Calculated properties

Sr2SeH2 (P-3m1) / r²SCAN / cell volume (5 atoms) 113.2 Å³
CaZn2 (P6/mmm) / PBEsol / volume of the unit cell 62.37 Å³ / number of atoms in the cell 3
GaAl2P3 (Cmc21) / r²SCAN / cell volume V 491.3 Å³ / number of atoms in the cell 24
B2NP (Pmn21) / MACE-MPA-0 (machine-learned potential) / conventional cell volume 72.06 Å³ / number of formula units Z 2
ordered W0.5Mo0.5 (Pmm2) / EAM (force field) / unit cell volume 126.9 Å³ / number of atoms in the cell 8
RhAsP (P21) / r²SCAN / unit cell volume (Z = 4) 195.2 Å³
melilite-type Ca2ZnGe2O7 / r²SCAN / unit cell volume 326.4 Å³ / number of atoms in the cell 24
ilmenite-type LiNbO3 / PBE / unit cell volume (hexagonal axes) 343.2 Å³ / number of atoms in the cell 30
V9Co4NiSi8 (Immm) / PBE / cell volume V (Z = 2) 555.3 Å³
AuCdI3 (C2/m) / SevenNet-0+D3(BJ) (machine-learned potential) (remark: doubtful: it relaxed to a cell whose proportions differ from the given one's by over 8%) / volume of the conventional unit cell (Z = 4) 679.8 Å³
In2GaAlAs3P (Cm) / PET-MAD-S 1.6 (machine-learned potential) / volume of the unit cell (16 atoms) 397.5 Å³
CuCo3Al2 (P4/mmm) / PET-OMat-S (machine-learned potential) / conventional cell volume 68.86 Å³ / number of atoms in the cell 6 / volume per atom 11.48 Å³
hexagonal La2O3 (P-3m1) / PBEsol / volume of the conventional unit cell 79.70 Å³ / number of atoms in the cell 5
IrZn8 (I4/mmm) / PBEsol / cell volume V (18 atoms) 246.1 Å³ / volume per atom 13.67 Å³
Cs2K2IrO4 (C2/m) / r²SCAN / unit cell volume (18 atoms) 391.1 Å³ / volume per atom 21.73 Å³
MgAs4O8 (P-1) / r2SCAN+D3(BJ) (remark: doubtful: it relaxed to a cell whose proportions differ from the given one's by over 8%) / cell volume (13 atoms) 176.2 Å³
Ba2SeH2 (I4/mmm) / HSE06 / unit cell volume 242.5 Å³ / number of atoms in the cell 10
ordered Sn0.5Si0.5Pb6 (R3m) / PBEsol / cell volume V (hexagonal axes, 42 atoms) 1639 Å³
W2Cu (P63/mmc) / r²SCAN / cell volume (Z = 2) 86.74 Å³ / volume per atom 14.46 Å³
AgZnCrF6 (P42nm) / PBE+U / cell volume 245.9 Å³ / number of formula units Z 2
TaNS (Pmmn) / r²SCAN / unit cell volume 108.2 Å³ / number of atoms in the cell 6
HfZrSn6S16 (Cm) / PET-MAD-S 1.6+D3(BJ) (machine-learned potential) / unit cell volume 1101 Å³ / number of atoms in the cell 48 / volume per atom 22.95 Å³
K2Cu2TiSe4 (Cm) / PBE / conventional cell volume 482.9 Å³ / number of atoms in the cell 18 / volume per atom 26.83 Å³
ZrTiWSi2 (Cmmm) / AM05 / unit-cell volume (Z = 4) 310.6 Å³
EuMg5 (F-43m) / HSE06 / conventional cell volume 648.9 Å³ / number of formula units Z 4
BeAlGeN3 (P21) / HSEsol / unit cell volume (Z = 4) 226.6 Å³
Fe3GaO6 (R3) / HSE06 / cell volume V (hexagonal axes, 30 atoms) 299.1 Å³
thortveitite-type Lu2Si2O7 / r²SCAN / unit-cell volume (Z = 2) 275.9 Å³
Ba6Co5O15 (P1) / r2SCAN+U / unit cell volume (26 atoms) 366.1 Å³ / volume per atom 14.08 Å³
GaSbSe4 (P-42c) / PET-OMat-S+D3(BJ) (machine-learned potential) / cell volume (12 atoms) 371.5 Å³
Mg4HfZr3Cu3AgIn4 (R3m) / r²SCAN / conventional cell volume (hexagonal axes) 925.2 Å³ / number of formula units Z 3 / volume per atom 19.28 Å³
BaIn2Se4 (Fddd) / r2SCAN+rVV10 / cell volume 6996 Å³ / number of formula units Z 32